Calculated properties

In the lab, Y (P63/mmc) shows a bulk modulus of 41 GPa (293 K, adiabatic). DFT-PBEsol gives hcp Y a bulk modulus B of 42 GPa.

r2SCAN+U gives rhombohedral TiVF6 in R-3, rhombohedral a mean atomic volume of 14 Å³/atom.

Experiment gives unstrained MgSe (zincblende, F-43m) a band gap of 4.0 eV. DFT-PBE predicts that B4 MgSe (biaxially strained by +2% in the (0001) plane, cell otherwise fixed) has a computed E_g of 2.4 eV.

r2SCAN+rVV10 gives orthorhombic BaSbSe2I in Pnma, orthorhombic a calculated density of 5.44 g/cc and a cohesive energy of the solid of 3.59 eV/atom.

DFT-PBEsol gives tetragonal Hf2Ge in I4/mcm, tetragonal (P = 3 GPa) a mean atomic volume of 18 Å³/atom.

DFT-r2SCAN gives trigonal LaYCu2Ge2H2 in P-3m1, trigonal a mean atomic volume of 16 Å³/atom.

r2SCAN+rVV10 gives rhombohedral Tl3SbS3 in R3m, rhombohedral a calculated density of 7.13 g/cc, a decomposition energy ΔE_d (compound minus competing phases) of -8 meV per atom and a cohesive energy of the solid of 3.15 eV/atom.

DFT-PBEsol gives hexagonal KZnAs in P6_3/mmc, hexagonal an elastic stiffness c33 of 42.16 GPa, an elastic stiffness c44 of 15.38 GPa, a Poisson's ratio (Voigt–Reuss–Hill average) of 0.214, an isotropic aggregate V_P of 4.227 km/s, a transverse sound velocity v_t of the polycrystalline aggregate of 2.549 km/s and a Debye characteristic temperature from elastic data of 283.8 K.

r2SCAN+rVV10 gives orthorhombic BrF in Pnma, orthorhombic a formation energy from the elements of -0.5 eV/atom.

PBEsol with the coupling to phonons gives hexagonal ZrTcSi in P-62m, hexagonal a linear specific heat coefficient of 2.27 mJ/(mol K²).

DFT-PBE gives cubic Cs3KF4 in Pm-3m, cubic a formation energy from the elements of -2.6 eV/atom.

r2SCAN+rVV10 predicts that monoclinic Fe2HfBr10 in C2/m, monoclinic has a calculated density of 4.87 g/cc, a decomposition energy ΔE_d (compound minus competing phases) of 25 meV per atom and a cohesive energy of the solid of 3.41 eV/atom.

DFT-PBE predicts that Nb2Rh in I4/mcm has a calculated density of 9.25 g/cc, a decomposition energy ΔE_d (compound minus competing phases) of 70 meV per atom, a cohesive energy of the solid of 6.83 eV/atom and a DOS at the Fermi level of 0.87 per eV per atom.

PET-OMAD-S (machine-learned potential) predicts that TiTaNb2C4 in I-4m2 has a bulk modulus B of 274 GPa.

Experiment gives TiOBr2 (phase not stated) a density of 3.42 g/cm³ (293 K). DFT-r2SCAN predicts that orthorhombic TiOBr2 in Imm2, orthorhombic has a calculated density of 4.03 g/cc, a decomposition energy ΔE_d (compound minus competing phases) of 112 meV per atom and a cohesive energy of the solid of 4.54 eV/atom.

DFT-PBE predicts that a neutral magnesium monovacancy (V_{Mg}) (4-fold site) in tetragonal Mg3H2Cl4 in I4/mmm, tetragonal (36-atom cell, μ_i = μ_i(pure element)) (remark: doubtful: it includes the strain energy of another functional's geometry) has a defect formation energy of 6.0 eV.

PBE+D3(BJ) predicts that a sheet of Ta2Se5 in Pmmn (2 layers) has a cleaving energy of 0.3 J/m2.

r2SCAN+rVV10 predicts that rhombohedral CaMgN in R-3m, rhombohedral has a calculated density of 2.53 g/cc and a cohesive energy of the solid of 3.71 eV/atom.

r2SCAN+U predicts that monoclinic Tl2CoF4 in C2/m, monoclinic has a formation energy from the elements of -2.1 eV/atom.

DFT-HSE06 predicts that Ba2AgAuP2 in P-6m2 has a computed smallest direct gap of 0.12 eV.

a learned potential, quasi-harmonic to first order, on a structure that the potential relaxed and DFT didn't gives orthorhombic MgTcB4 in Pbam, orthorhombic an orientationally averaged coefficient of linear thermal expansion α at 300 K from a machine-learned interatomic potential of 5.9 ppm/K, a mean linear thermal expansion coefficient from 300 to 1000 K predicted by a machine-learning potential of 7.7 ppm/K, a Grüneisen parameter γ at 300 K (MLIP) of 1.30, a thermal pressure coefficient at 300 K from a machine-learning potential of 3.65 MPa/K, an a-axis CTE at 300 K (MLIP) of 5.1 ppm/K and a b-axis CTE at 300 K (ML potential) of 6.8 ppm/K.

DFT-PBE gives cubic RuWMo2 in Fm-3m, cubic an average DOS within approximately ±0.2 eV of the Fermi level of 1.305 states/eV per atom and an average band velocity magnitude at E_F of 3.821 10⁵ m/s.

DFT-PBE gives trigonal Y4SnCN2 in P3m1, trigonal a formation energy from the elements of -1.1 eV/atom.

DFT-PBE predicts that tetragonal NaC in I4_1/acd, tetragonal has a computed smallest direct gap of 3.53 eV.